DFT results

According to r2SCAN, K3Y2TiS6 in C2/m has a mean electron mass of 2.20 electron masses.
At the r2SCAN+U level, F6 Fe1 Sc1 in Fm-3m shows a mean electron mass of 19.00 electron masses.
At the HISS level, barium metaniobate in Pbam shows a mean electron mass of 0.93 electron masses.
According to HSE03, B1 Ga4 N1 P4 in Cm has a mean electron mass of 0.39 electron masses.
According to r2SCAN+U, Ag1 Cr1 F6 in P-1 has a mean electron mass of 5.70 electron masses.
According to r2SCAN+rVV10, Ba2 Pb1 Se4 Sr1 in P2/m has a mean electron mass of 0.47 electron masses.
At the r2SCAN level, Al1 N1 O1 Zn1 in Pmc21 shows a mean electron mass of 0.28 electron masses.
At the r2SCAN level, Li3Cd2AuO6 in C2/m shows a mean electron mass of 1.10 electron masses.
According to r2SCAN+rVV10, Cl6 Cs1 In2 K3 in C2/m has a mean electron mass of 1.00 electron masses.
At the SCAN level, Be2SeS in Cmmm shows a mean electron mass of 0.46 electron masses.
According to r2SCAN, Mg2 O3 Zn1 in Cmc21 has a mean electron mass of 0.34 electron masses.
At the r2SCAN level, CeNF in R-3m shows a mean electron mass of 22.00 electron masses.
At the PBEsol+SOC level, magnesium germanium nitride in P63/mmc shows a mean electron mass of 0.18 electron masses.
At the r2SCAN+rVV10 level, Ag2 Ba1 Sb2 Sr1 in P-3m1 shows a mean electron mass of 0.32 electron masses.
According to r2SCAN+U, As1 F6 Ni1 Rb1 in P3 has a mean electron mass of 16.00 electron masses.
At the WC level, ZnTa2O6 in P42/mnm shows a mean electron mass of 0.91 electron masses.
According to r2SCAN+U+rVV10, Br6 Ge2 Mn1 in C2/m has a mean electron mass of 0.50 electron masses.
At the r2SCAN+SOC level, PbZrO3 in Amm2 (-1.5% uniaxial strain along [001]) shows a mean electron mass of 0.38 electron masses.
At the r2SCAN+U level, F6 Fe1 I1 Rb2 in I4/mmm shows a mean electron mass of 4.60 electron masses.
At the PBEsol level, B1 Br2 O3 Rb1 Zn2 in R32 shows a mean electron mass of 0.42 electron masses.
At the r2SCAN level, Bi1 O5 Ra2 Rb1 in Immm shows a mean electron mass of 0.59 electron masses.
According to r2SCAN+U, AgNiF3 in Cmcm has a mean electron mass of 0.49 electron masses.
According to r2SCAN+U, Br6 Na1 Rb2 U1 in P21/c has a mean electron mass of 50.00 electron masses.
At the r2SCAN+rVV10 level, MgAl2Se2S2 in R-3m shows a mean electron mass of 0.43 electron masses.